Calculated properties

Within r2SCAN, orthorhombic Y2Eu2Se5 in Pbam, no. 55 (remark: the magnetic order is undecided) is found to have a magnetic moment of 0.00 μB/atom.
orthorhombic AgP2O6 in Cmcm, no. 63 was studied in r2SCAN, where its mean on site force constant (Ag) equals 181 N/m, its mean on site force constant (P) equals 953 N/m and its mean on site force constant (O) equals 371 N/m.
Within DD-PBE0, orthorhombic CaLiCl3 in Cmc21, no. 36 is found to have a calculated smallest direct gap of 8.265 eV.
Within r2SCAN+rVV10, cubic CrAg3Se4 in P-43m, no. 215 is found to have a magnetic moment of 0.15 μB/atom.
Within r2SCAN+rVV10 shifted to the HSE06 gap, triclinic C14H9Cl3N2OS in P-1, no. 2 is found to have an onset of direct absorption at 1 per μm of 4.11 eV, a calculated onset above band gap of 0.05 eV, an onset of direct absorption at 10 per μm of 4.18 eV, a direct absorption at 589 nm of 0.00 per μm and an efficiency of an ideal solar cell 0.5 μm thick by direct absorption of 0.0 %.
a rhombohedral InAuZn2O4(10-17) slab in R-3m, no. 166 was studied in r2SCAN, where its surface energy equals 1.07 J/m2.
triclinic PdRhNi3 in P-1, no. 2 was studied in r2SCAN, where its nearest neighbours (Ni–Rh) equals 2.50 Å, its nearest neighbours (Ni–Ni) equals 2.51 Å and its nearest neighbours (Ni–Pd) equals 2.55 Å.
In experiments on Co2Si (Pnma), the density is 7.46 g/cm³ (X-ray). orthorhombic Co2Si in Pbcm, no. 57 was studied in r2SCAN, where its density equals 7.42 g/cm³.